Simulation summary

Q: What does r²SCAN + spin-orbit coupling give for C26H40P2 [No. 2]?
A: The valence-band spin splitting is 0.00 meV, the k-linear spin-splitting coefficient of the valence band is 0.00 eV Å, the SOC-induced conduction-band spin splitting is 0.00 meV and the spin-splitting coefficient αCB is 0.00 eV Å.

Task: estimate the r²SCAN + spin-orbit coupling result for C11H17NO4 [No. 9].
Answer: valence-band spin splitting 0.00 meV and SOC-induced conduction-band spin splitting 0.00 meV